{"formula": "NbTl2CsTe4", "sg": "I-42m, No. 121", "xc": "DFT (PBEsol)", "calculated band gap [eV]": 1.34}